DFT results

Compound, Symmetry, Method, Distance to the convex hull [meV atom⁻¹], Cohesive energy Ec [eV/atom], Mass per unit volume [g/cm³], ΔEf with SOC [eV/atom]
BaBeNpS4, P21/m, r2SCAN, 74, 4.98, 5.33, -1.829